Simulation summary

AlIrZr in Pnma, No. 62, Mössbauer hyperfine parameters of 193Ir
functional: r²SCAN
δ(Ir) relative to metallic Ir: 1.80 mm/s

Th3Se2S in Immm
functional: r²SCAN
bulk modulus: 110 GPa

GeIn2P4Zn in I-42m, No. 121
functional: evGW0 from r²SCAN
lowest direct quasiparticle bandgap at the evGW₀ level: 1.85 eV

BaCa5Te6 in C2/m
functional: r²SCAN+rVV10
mean atoms-in-molecules (AIM) basin volume for Ba: 27.2 Å^3
mean atoms-in-molecules (AIM) basin volume for Ca: 15.1 Å^3
mean atoms-in-molecules (AIM) basin volume for Te: 50.5 Å^3

Au2BiDy5 in I4/mcm, No. 140
functional: r²SCAN
remark: metallic, and in good metals electrons carry most of the heat
ratio of bulk to shear moduli (K/G): 2.54
longitudinal wave velocity: 3.05 km/s
v_t: 1.55 km/s
average speed of sound: 1.74 km/s
Θ_D: 173 K
theoretical minimum κ_L: 0.38 W/m·K

Rb2KCu2Cl7 in I4/mmm
functional: r²SCAN+U+rVV10
V_zz at the Rb nucleus: -0.39 ×10²¹ V/m²
asymmetry parameter η of the Rb EFG tensor: 0.00
modulus of the rubidium nuclear quadrupole coupling e²Qq/h: 1.27 MHz
highest Rb NQR frequency: 0.636 MHz
V_zz at the K nucleus: -0.03 ×10²¹ V/m²
V_zz at the Cu nucleus: 9.46 ×10²¹ V/m²

AsS3ScSe in P1, No. 1
functional: GGA-PBEsol
lowest optical phonon frequency at Γ (imaginary shown as negative): 54.56 cm-1

MnPt4CuGa2 in P4/mmm
functional: r²SCAN
total magnetic moment per atom: 0.00 μB per atom